Al6O12W [R-3, rhombohedral] | HISS | conventional cell volume (hexagonal axes) 507.3 Å³ | number of formula units Z 3
CrRh4 [I4/m] | DFT (PBEsol) | unit cell volume (Z = 2) 131.7 Å³ | volume per atom 13.17 Å³
chalcopyrite silver gallium ditelluride | MACE-MPA-0 (machine-learned potential) | volume of the conventional unit cell 508.4 Å³ | number of atoms in the cell 16 | volume per atom 31.77 Å³
Ge4K2O7 [R-3m, rhombohedral] | DFT (r2SCAN) | conventional cell volume (hexagonal axes, Z = 3) 666.5 Å³